At the DFT (PBE) level, hexagonal BaMg₃Se₄ (P6₃/mmc) shows a magnetic moment of 0.00 μB per formula unit.

According to r2SCAN meta-GGA, cubic CuNi (Pm3̄m) has a magnetic moment of 0.24 μB per formula unit.

At the r²SCAN+U level, cubic GeLa₂MnO₆ (Pn3̄) shows a magnetic moment of 0.00 μB per formula unit.

At the HSE06+D3 level, monoclinic Ag₂Ga₂SeTe₃ (C2) shows a magnetic moment of 0.00 μB per formula unit.

According to HSE06 hybrid DFT, orthorhombic YOF (yttrium oxyfluoride) (Pca2₁) has a magnetic moment of 0.00 μB per formula unit.

At the r²SCAN+rVV10 level, orthorhombic ZnSnN₂ (zinc tin nitride) (Pmc2₁) shows a magnetic moment of 0.00 μB per formula unit.

At the r2SCAN meta-GGA level, hexagonal B₂CeIr₃ (P6/mmm) (remark: the magnetic order is undecided) shows a magnetic moment of 0.86 μB per formula unit.

According to r2SCAN meta-GGA, Mg4Co7Sb6 (Im-3m) has a magnetic moment of 0.58 μB per formula unit.

According to optB86b-vdW, tetragonal Bi₂IO₄Tl (P4/mmm) has a magnetic moment of 0.00 μB per formula unit.

According to HSE06 hybrid DFT, monoclinic AgCr₃Se₈ (C2/m) (remark: another spin order may be lower) has a magnetic moment of 3.57 μB per formula unit.

At the r2SCAN meta-GGA level, BaSr2CuF8 (P-1) shows a magnetic moment of 1.00 μB per formula unit.

At the r2SCAN meta-GGA level, fluorite-type magnesium hydride shows a magnetic moment of 0.00 μB per formula unit.

At the HSE06 hybrid DFT level, orthorhombic Ge₂O₈V₃ (Cmce) shows a magnetic moment of 0.00 μB per formula unit.

At the r2SCAN meta-GGA level, monoclinic BiP₂S₆Tl (P2₁) shows a magnetic moment of 0.00 μB per formula unit.

At the DFT (PBEsol) level, WCo3PtNi3 (P-4m2) (remark: another spin order may be lower) shows a magnetic moment of 3.18 μB per formula unit.

At the r2SCAN meta-GGA level, Y3Fe2Co7 (R-3m) shows a magnetic moment of 14.15 μB per formula unit.

At the r²SCAN+rVV10 level, tetragonal O₂SSeZr₂ (P4mm) shows a magnetic moment of 0.00 μB per formula unit.

At the r2SCAN meta-GGA level, monoclinic Bi₂CuS₄Tl (Cm) shows a magnetic moment of 0.00 μB per formula unit.

According to r2SCAN meta-GGA, half-Heusler FeSbTa has a magnetic moment of 0.00 μB per formula unit.

At the r2SCAN meta-GGA level, tetragonal Fe₄Nb₄Si₄Ta (I4/m) shows a magnetic moment of 0.00 μB per formula unit.

At the r²SCAN+rVV10 level, Al4SbAs3 (P63mc) shows a magnetic moment of 0.00 μB per formula unit.

According to r2SCAN meta-GGA, olivine-type S₄Tm₂Zn (remark: 4f moments left out) has a magnetic moment of 0.00 μB per formula unit.

At the r²SCAN+U level, triclinic BaLaNiO₆Tc (P1) shows a magnetic moment of 0.00 μB per formula unit.

At the r2SCAN meta-GGA level, FeAsSe (P21/c) shows a magnetic moment of 0.00 μB per formula unit.

At the r2SCAN meta-GGA level, trigonal Cl₆LiV₂ (P3̄1c) shows a magnetic moment of 5.00 μB per formula unit.

At the r2SCAN meta-GGA level, rhombohedral Ba₃Fe₂MnO₉ (R3m) shows a magnetic moment of 5.00 μB per formula unit.

At the HSE06 hybrid DFT level, Ti6In2ON (Fm-3m) (remark: another spin order may be lower) shows a magnetic moment of 5.96 μB per formula unit.

According to r2SCAN meta-GGA, cubic BPbSc₃ (Pm3̄m) has a magnetic moment of 0.00 μB per formula unit.

According to r²SCAN+rVV10, RuTaO5 (Cc) has a magnetic moment of 0.00 μB per formula unit.

According to r2SCAN meta-GGA, TlNiCrS3 (P21/m) has a magnetic moment of 1.18 μB per formula unit.

At the r²SCAN+rVV10 level, trigonal In₂Sb₂TeZn (P3m1) shows a magnetic moment of 0.00 μB per formula unit.

According to DFT (PBE), orthorhombic ErOsSi (Pnma) (remark: 4f moments left out) has a magnetic moment of 0.00 μB per formula unit.